Simulation summary

La5Sb4S (space group I4/m) by r²SCAN+rVV10 => density of states at the Fermi level with spin-orbit coupling 0.26 per eV per atom